DFT results

Formula  Symmetry  System  Functional  Result
Ga2ZnCu  Cmcm  -2% biaxial strain in the (010) plane  r2SCAN  volume 14.9 Å^3/atom
BiPbFr  Imm2  -  r2SCAN+rVV10  average Fr Bader charge 0.68 e; average Pb Bader charge -0.20 e; average Bi Bader charge -0.49 e
AlCuCoHf  F-43m  -  r2SCAN  calculated Eg 0.00 eV
HfY11Ge6Se6  C2  -  HSE06  calculated Eg 0.00 eV
YCrO3 (yttrium chromite)  Pnma  -  HSE06  calculated direct gap Eg^dir 4.51 eV; calculated fundamental gap including spin–orbit effects 4.42 eV
Mn2TiV3P6O24  P1  -  r2SCAN+U  manganese 3d occupation number per atom 5.1; centroid of the occupied Mn 3d PDOS (E_VBM = 0) -3.26 eV; titanium 3d occupation number per atom 1.9; centroid of the occupied Ti 3d PDOS (E_VBM = 0) -5.79 eV; vanadium 3d occupation number per atom 3.0; centroid of the occupied V 3d PDOS (E_VBM = 0) -3.11 eV
C15H12Br2O  Cc  -  HSE06  calculated Eg 3.86 eV
Y2PtGa  P21/m  -  r2SCAN  incompressibility 85 GPa